DFT results

Task: estimate the r2SCAN+rVV10 result for C18H16ClN3O2 [P-1].
Answer: unit-cell volume (Z = 2) 782.4 Å³

Q: What does MACE-MPA-0 (machine-learned potential) give for InCuO [Cmme]?
A: The unit-cell volume is 212.1 Å³ and the number of formula units Z is 4.

Q: What does r2SCAN meta-GGA give for Y2WMnSi2C [Cm]?
A: The unit-cell volume is 237.0 Å³ and the number of atoms in the cell is 14.

Q: What does DFT (PBE) give for CuAlO2 [P4mm]?
A: The unit-cell volume is 43.95 Å³ and the number of formula units Z is 1.

Q: What does SevenNet-0 (machine-learned potential) give for SrB2O3F2 [P31m]?
A: The unit-cell volume is 82.82 Å³ and the number of atoms in the cell is 8.

Task: estimate the DFT (PBEsol) result for Ir6Pt4NiPd [P-1].
Answer: unit-cell volume (12 atoms) 169.7 Å³

Q: What does r2SCAN+rVV10 give for SiH [P-3m1]?
A: The unit-cell volume is 64.17 Å³ and the number of formula units Z is 2.

Task: estimate the r2SCAN+rVV10 result for Cs2MnI6 [Fm-3m].
Answer: unit-cell volume (36 atoms) 1443 Å³

Q: What does vdW-DF-cx give for ZrSeTe [P6_3mc]?
A: The unit-cell volume is 166.5 Å³ and the number of atoms in the cell is 6.

Q: What does r2SCAN meta-GGA give for KICl2 [P63/mmc]?
A: The unit-cell volume (Z = 2) is 334.3 Å³.

Q: What does SCAN give for TlInP2Se6 [P-1]?
A: The unit-cell volume is 556.2 Å³, the number of formula units Z is 2 and the volume per atom is 27.81 Å³.

Q: What does r2SCAN meta-GGA give for Ba2CdPb7 [P-4m2]?
A: The unit-cell volume is 357.3 Å³ and the number of formula units Z is 1.

Task: estimate the r2SCAN+U result for Cs3V7O16 [P1].
Answer: unit-cell volume (26 atoms) 408.2 Å³

Task: estimate the r2SCAN+rVV10 result for La6MoO12 [R-3].
Answer: unit-cell volume (hexagonal axes, Z = 3) 902.9 Å³

Task: estimate the HISS result for Fe2Ni2Al [R-3m].
Answer: unit-cell volume (hexagonal axes, 15 atoms) 179.7 Å³

Q: What does r2SCAN meta-GGA give for Mn3GaC [Pm-3m]?
A: The unit-cell volume is 62.95 Å³, the number of formula units Z is 1 and the volume per atom is 12.59 Å³.

Task: estimate the OFR2 result for YAgSn [F-43m].
Answer: unit-cell volume (12 atoms) 294.0 Å³

Q: What does DFT (PBEsol) give for Ge3C [P3m1]?
A: The unit-cell volume (8 atoms) is 136.4 Å³ and the volume per atom is 17.05 Å³.

Q: What does PET-MAD-S 1.6 (machine-learned potential) give for Pb2Cd2S3Te [Cm]?
A: The unit-cell volume is 410.0 Å³, the number of formula units Z is 2 and the volume per atom is 25.62 Å³.

Task: estimate the HSE06 hybrid DFT result for In3N2As [I-4m2].
Answer: unit-cell volume 228.9 Å³ and number of formula units Z 2

Task: estimate the DFT (PBEsol) result for Ta3Nb3Cd3Ag [Amm2].
Answer: unit-cell volume (20 atoms) 365.3 Å³ and volume per atom 18.26 Å³

Task: estimate the r2SCAN+D3(BJ) result for CO [Pnma].
Answer: unit-cell volume 158.1 Å³, number of atoms in the cell 8 and volume per atom 19.77 Å³

Q: What does GAM give for Ca3ScNBiSb [C2/c]?
A: The unit-cell volume (28 atoms) is 729.6 Å³.

Task: estimate the DFT (PBEsol) result for BaPo(BO3)2 [R-3].
Answer: unit-cell volume (hexagonal axes) 425.4 Å³ and number of atoms in the cell 30

Task: estimate the MACE-MPA-0+D3(BJ) (machine-learned potential) result for Se [C2] (remark: doubtful: it relaxed to a cell whose proportions differ from the given one's by over 8%).
Answer: unit-cell volume (6 atoms) 172.3 Å³ and volume per atom 28.72 Å³

Q: What does r2SCAN+rVV10 give for KI3Cl2 [P2/c]?
A: The unit-cell volume is 421.7 Å³ and the number of formula units Z is 2.

Task: estimate the r2SCAN meta-GGA result for ScLa2Y [I-4m2].
Answer: unit-cell volume 263.6 Å³ and number of formula units Z 2

Q: What does rigid-ion Morse (force field) give for TiSiO4 [Cmmm]?
A: The unit-cell volume (Z = 2) is 112.4 Å³ and the volume per atom is 9.369 Å³.

Q: What does r2SCANh give for ReSiP [P3m1]?
A: The unit-cell volume is 47.76 Å³ and the number of formula units Z is 1.

Q: What does r2SCAN meta-GGA give for ordered Ta0.75Nb0.25Zn [I4mm]?
A: The unit-cell volume is 265.8 Å³, the number of atoms in the cell is 16 and the volume per atom is 16.61 Å³.

Task: estimate the HSE06 hybrid DFT result for CuGaSeTe [Cc].
Answer: unit-cell volume (Z = 4) 396.8 Å³

Q: What does SevenNet-l3i5 (machine-learned potential) give for ordered In0.75Ga0.25N [Cm]?
A: The unit-cell volume is 477.1 Å³, the number of atoms in the cell is 32 and the volume per atom is 14.91 Å³.